Y$_{2}$Zr$_{3}$O$_{9}$ (P1) by DFT-r2SCAN -> volume of the conventional unit cell (Z = 2) 350.8 Å³
Ba$_{2}$MgSeO$_{6}$ (Fm$\bar{3}$m) by DFT-r2SCAN -> volume of the conventional unit cell (40 atoms) 504.8 Å³, volume per atom 12.62 Å³
Tl2Ni2O7 (Fd-3m) by DFT-r2SCAN -> volume of the conventional unit cell (88 atoms) 937.2 Å³
Na3As-type Na$_{3}$Sb by DFT-r2SCAN -> volume of the conventional unit cell (8 atoms) 232.2 Å³, volume per atom 29.03 Å³
OsN$_{2}$ (Pnnm) by SCAN+rVV10 -> volume of the conventional unit cell 53.98 Å³, number of atoms in the cell 6, volume per atom 8.996 Å³
TiAg4GeS6 (P1) by optPBE-vdW -> volume of the conventional unit cell (12 atoms) 277.9 Å³
BaBe$_{3}$O$_{4}$ (P$\bar{6}$2c) by DFT-r2SCAN -> volume of the conventional unit cell 172.6 Å³, number of formula units Z 2, volume per atom 10.79 Å³
α-Sm (R-3m) by rVV10 -> volume of the conventional unit cell (hexagonal axes, 9 atoms) 306.4 Å³, volume per atom 34.04 Å³